| crystal | functional | remark | thermopower at 300 K [μV/K] |
|---|---|---|---|
| melt-quenched amorphous Ti₄₂Zr₂₂N₃₆ | r2SCAN | a learned potential made the glass; not converged | -1.1 |
| a-Zr₆₀Ta₁₄B₂₆ | r2SCAN | a learned potential made the glass; not converged | 2.1 |